According to Boltzmann equation in PET-MAD, on a structure that the potential relaxed and DFT didn't, BaCdTe2 (Pnma) (temperature: 300) has a MLIP-BTE average phonon linewidth normalized by frequency at 300 K of 22.23 %.

According to Boltzmann equation in PET-MAD, on a structure that the potential relaxed and DFT didn't, KCuCdTe2 (Pnma) (temperature: 300) has a MLIP-BTE average phonon linewidth normalized by frequency at 300 K of 39.05 %.